First-principles data

We ran GGA-PBEsol on Cd₆SeTe₅ [No. 8] and found that its cell volume is 796.5 Å³ and its number of atoms in the cell is 24.
When Sb2B2PAs3 [Cm] is calculated with GGA-PBEsol, the cell volume (16 atoms) is 322.2 Å³ and the volume per atom is 20.14 Å³.